First-principles data

ordered Mg$_{0.5}$Zn$_{0.5}$PbAs$_{2}$ (I-4) by HISS => calculated E$_{g}$^dir 0.291 eV